Computed values

r2SCAN+rVV10 gives ThCuCsTe3 [#63] a unit cell volume of 862.3 Å³ and a number of atoms in the cell of 24. MACE-MPA-0 (machine-learned potential) predicts that TaNa2AsO6 [#148] has a volume of the unit cell (hexagonal axes, 30 atoms) of 332.0 Å³. MACE-MPA-0 (machine-learned potential) gives InGa3O6 [#8] a volume of the conventional unit cell of 244.8 Å³, a number of formula units Z of 2 and a volume per atom of 12.24 Å³. r²SCAN gives Pd4La3Ca [#229] a unit cell volume of 382.1 Å³ and a number of formula units Z of 2. r²SCAN predicts that NbTa8 [I4/mmm] has a unit-cell volume of 324.7 Å³ and a number of formula units Z of 2. r²SCAN predicts that Pd2CaBaO5 [#39] has a volume of the conventional unit cell of 486.7 Å³ and a number of formula units Z of 4. r²SCAN gives GaCuLi [#194] a unit cell volume (Z = 2) of 81.36 Å³. r²SCAN gives VS [#63] (remark: doubtful: a missing or small moment may come from starting with too little spin, or none) a unit cell volume of 105.9 Å³ and a number of formula units Z of 4.